Simulation summary

ordered Zn0.4Hg0.6Te (I-4m2) was studied in SevenNet-l3i5 (machine-learned potential), where its lowest zone-centre optic mode frequency (negative when imaginary) equals 19.98 cm^-1.
Rb2CaThO4 (P2/m) (+1.2% biaxial strain in the (010) plane) was studied in r²SCAN, where its lowest zone-centre optic mode frequency (negative when imaginary) equals 47.31 cm^-1, its mean high-frequency relative permittivity equals 3.312 and its directionally averaged long-wavelength refractive index equals 1.820.
CsCd2BO3BrCl (R3) was studied in r²SCAN, where its lowest zone-centre optic mode frequency (negative when imaginary) equals 21.97 cm^-1.
LiTaN2 (I-42d) (on the lattice of LiVN2) was studied in PBEsol, where its lowest zone-centre optic mode frequency (negative when imaginary) equals 181.4 cm^-1, its mean high-frequency relative permittivity equals 6.774, its directionally averaged long-wavelength refractive index equals 2.603 and its ne − no equals 0.165.
Within r²SCAN, TiCrC2 (R3m) (on the lattice of TiMoC2) is found to have a lowest zone-centre optic mode frequency (negative when imaginary) of 204.5 cm^-1.
Within MACE-MPA-0 (machine-learned potential), Li3NbO8 (I-42m) is found to have a lowest zone-centre optic mode frequency (negative when imaginary) of -26.44 cm^-1.
Within PET-OMat-S (machine-learned potential), Ag2ZnPbSe4 (I-42m) (at 3 GPa) is found to have a lowest zone-centre optic mode frequency (negative when imaginary) of 24.30 cm^-1.
AlSiCN (P3m1) (at 2 GPa) was studied in r²SCAN, where its lowest zone-centre optic mode frequency (negative when imaginary) equals 258.3 cm^-1, its mean phonon thermal conductivity κph at a temperature of 300 K equals 322.9 W/m·K, its κL perpendicular to c at 300 K equals 358.6 W/m·K, its lattice thermal conductivity κL along c at 300 K equals 251.4 W/m·K and its average lattice thermal conductivity of the isotopically pure crystal at 300 K equals 333.6 W/m·K.
PbNiPt2O6 (Cmmm) was studied in MACE-MPA-0 (machine-learned potential), where its lowest zone-centre optic mode frequency (negative when imaginary) equals 79.49 cm^-1.
CaPtN (P42/mmc) (+4.5% biaxial strain in the (110) plane, other dimensions held) was studied in PBEsol, where its lowest zone-centre optic mode frequency (negative when imaginary) equals 48.91 cm^-1.
Sc3Zr2TiCo6 (Cmmm) (-1.2% biaxial strain in the (001) plane) was studied in PBEsol, where its lowest zone-centre optic mode frequency (negative when imaginary) equals 105.2 cm^-1.
Within PET-OMAD-S (machine-learned potential), MgLa2Al (Fm-3m) (on the lattice of MgY2Al) is found to have a lowest zone-centre optic mode frequency (negative when imaginary) of 123.3 cm^-1.
Within PBEsol, Mg4Pt2GaSi (P-6m2) is found to have a lowest zone-centre optic mode frequency (negative when imaginary) of 71.17 cm^-1, a basal-plane resistivity due to electron-phonon scattering at 300 K of 5.211 μΩ cm, a 300 K lattice-scattering resistivity along c of 129.8 μΩ cm, an electron-phonon interaction constant lambda of 0.170 and an electronic mean free path at T = 300 K of 26.17 nm.
Cs2Al2P2S (C2/m) was studied in r²SCAN, where its lowest zone-centre optic mode frequency (negative when imaginary) equals 51.18 cm^-1, its mean high-frequency relative permittivity equals 5.185 and its directionally averaged long-wavelength refractive index equals 2.277.
WO2 (Fm-3m) was studied in WC, where its lowest zone-centre optic mode frequency (negative when imaginary) equals -66.34 cm^-1.
MgZrPbO5 (P-1) was studied in SevenNet-0 (machine-learned potential), where its lowest zone-centre optic mode frequency (negative when imaginary) equals 82.24 cm^-1.
AlB3P2As2 (P3m1) (+2% biaxial strain in the (0001) plane, other dimensions held) was studied in PET-OMat-S (machine-learned potential), where its lowest zone-centre optic mode frequency (negative when imaginary) equals 70.90 cm^-1.
ScAgZnSn (Pmmm) was studied in PET-OMat-S (machine-learned potential), where its lowest zone-centre optic mode frequency (negative when imaginary) equals 73.27 cm^-1.
Within r²SCAN, CdSnGeO5 (C2/c) is found to have a lowest zone-centre optic mode frequency (negative when imaginary) of 27.43 cm^-1.
Within r²SCAN, Na3Sr3AsSb2 (P-62m) (at 6 GPa) is found to have a lowest zone-centre optic mode frequency (negative when imaginary) of 100.3 cm^-1, a mean high-frequency relative permittivity of 7.729 and a directionally averaged long-wavelength refractive index of 2.780.
Within r2SCAN+D3(BJ), GaAlO3 (R3m) is found to have a lowest zone-centre optic mode frequency (negative when imaginary) of 129.4 cm^-1.
CsYLuF7 (Amm2) was studied in PBEsol, where its lowest zone-centre optic mode frequency (negative when imaginary) equals 49.81 cm^-1, its mean high-frequency relative permittivity equals 2.347 and its directionally averaged long-wavelength refractive index equals 1.532.
Within PET-MAD-S 1.6+D3(BJ) (machine-learned potential), H6O2ICl (R3m) (-3% biaxial strain in the (0001) plane) is found to have a lowest zone-centre optic mode frequency (negative when imaginary) of 67.21 cm^-1.
HfSeTe (P-3m1) was studied in rVV10, where its lowest zone-centre optic mode frequency (negative when imaginary) equals 20.74 cm^-1.
BaCdW2O8 (I-4m2) was studied in HSE06, where its lowest zone-centre optic mode frequency (negative when imaginary) equals -114.9 cm^-1.
Cs2Na2ZrS3Se (P1) (on the lattice of Cs2Ag2ZrS3Se) was studied in r²SCAN, where its lowest zone-centre optic mode frequency (negative when imaginary) equals 28.51 cm^-1, its mean high-frequency relative permittivity equals 3.611 and its directionally averaged long-wavelength refractive index equals 1.900.
Within vdW-DF2, SrCdOTe (P63mc) is found to have a lowest zone-centre optic mode frequency (negative when imaginary) of 35.60 cm^-1.
ordered In0.4Al0.6N (R-3m) was studied in PBEsol, where its lowest zone-centre optic mode frequency (negative when imaginary) equals 89.31 cm^-1, its mean phonon thermal conductivity κph at a temperature of 300 K equals 11.29 W/m·K, its κL perpendicular to c at 300 K equals 12.56 W/m·K, its lattice thermal conductivity κL along c at 300 K equals 8.741 W/m·K and its average lattice thermal conductivity of the isotopically pure crystal at 300 K equals 11.30 W/m·K.
Within PBEsol, Zr4GaN3 (Pm-3m) is found to have a lowest zone-centre optic mode frequency (negative when imaginary) of 117.2 cm^-1.
ordered MgSi0.5Ge0.5As2 (I-4) was studied in AM05, where its lowest zone-centre optic mode frequency (negative when imaginary) equals 70.40 cm^-1.
Within rVV10, PF5 (P63/mmc) (at 1 GPa) is found to have a lowest zone-centre optic mode frequency (negative when imaginary) of 40.83 cm^-1.
Within PBEsol, MgPb2SnSe4 (C2/m) (at 3 GPa) is found to have a lowest zone-centre optic mode frequency (negative when imaginary) of 51.94 cm^-1.